Calculated properties

PET-MAD-S 1.6 (machine-learned potential) run on KNa2Cu3P2 (space group R-3m), Mg substituting for Na, 1 in 8 finished: substitution energy = 0.4 eV